compound, space group, theory, result
rhombohedral CaZnF2I2, "R-3m, no. 166", PET-MAD-S 1.6+D3(BJ) (machine-learned potential), unit-cell volume (hexagonal axes) 573.3 Å³; number of atoms in the cell 18
rhombohedral HfGeTe3, "R-3, no. 148", r2SCAN+rVV10, volume of the conventional unit cell (hexagonal axes) 914.1 Å³; number of formula units Z 6
orthorhombic InB3N3Sb, "Pmm2, no. 25", vdW-DF-C09, unit cell volume (8 atoms) 149.8 Å³
trigonal ordered TaSe0.5S1.5, "P3m1, no. 156", PBE+D3(BJ), unit cell volume (6 atoms) 114.9 Å³; volume per atom 19.15 Å³
trigonal tin carbide (SnC5), "P3m1, no. 156", DFT-PBEsol, unit-cell volume 51.50 Å³; number of formula units Z 1
orthorhombic intermetallic Cu2AuAg, "Pmm2, no. 25", SevenNet-0 (machine-learned potential), volume of the unit cell (4 atoms) 61.00 Å³
monoclinic P2S, "P21/m, no. 11", BEEF-vdW, unit-cell volume 130.5 Å³; number of formula units Z 2
orthorhombic intermetallic TaPt3, "Pmmn, no. 59", r2SCAN+rVV10, volume of the unit cell (8 atoms) 123.5 Å³
monoclinic Hf3ZrS4Te4, "Pm, no. 6", r2SCAN+D3(BJ), cell volume V 320.8 Å³; number of formula units Z 1
monoclinic Hf3GeO8, "Cm, no. 8", SevenNet-0 (machine-learned potential), unit cell volume 322.2 Å³; number of atoms in the cell 24
rhombohedral potassium silver fluoride (KAgF6), "R-3m, no. 166", DFT-PBEsol, "volume of the unit cell (hexagonal axes, 24 atoms) 361.8 Å³"
Fe7Pt, Pmmm, DFT-PBEsol, volume of the unit cell (8 atoms) 94.44 Å³
monoclinic AgGe3Te4, "Pm, no. 6", r2SCAN+rVV10, volume of the unit cell 205.8 Å³; number of formula units Z 1
tetragonal barium manganese oxide (BaMnO2), "I-42d, no. 122", DFT-r2SCAN, unit-cell volume (16 atoms) 263.8 Å³; volume per atom 16.49 Å³
trigonal Th2NBiO, "P3m1, no. 156", SevenNet-0 (machine-learned potential), conventional cell volume (5 atoms) 114.3 Å³; volume per atom 22.85 Å³
cubic BaSnO3, "Pm-3m, no. 221", DFT-PBEsol, unit-cell volume 70.71 Å³; number of atoms in the cell 5
orthorhombic indium gallium aluminum antimonide (InGaAlSb3), "Imm2, no. 44", PET-OMat-S (machine-learned potential), unit cell volume 386.1 Å³; number of formula units Z 2
rhombohedral PbSi3CGe3, "R3m, no. 160", PET-OMat-S (machine-learned potential), "volume of the conventional unit cell (hexagonal axes, Z = 3) 494.9 Å³"
rhombohedral ordered ScSe0.5S0.5, "R-3m, no. 166", SOGGA, "volume of the unit cell (hexagonal axes, 12 atoms) 218.6 Å³"
monoclinic sodium thallium bromide (Na3Tl2Br5), "C2/m, no. 12", r2SCAN+SOC, volume of the conventional unit cell (20 atoms) 622.0 Å³
hexagonal mercury zinc telluride (HgZnTe2), "P63mc, no. 186", DFT-PBE, unit cell volume 264.9 Å³; number of formula units Z 2
tetragonal strontium titanium niobium oxide (Sr2TiNbO6), "I4/m, no. 87", DFT-PBEsol, volume of the conventional unit cell 247.2 Å³; number of atoms in the cell 20
monoclinic Ga2B2AsBi3, "C2, no. 5", DFT-PBEsol, conventional cell volume 371.3 Å³; number of formula units Z 2; volume per atom 23.20 Å³
orthorhombic B4N3P, "Pmm2, no. 25", DFT (LDA), unit cell volume (Z = 1) 82.29 Å³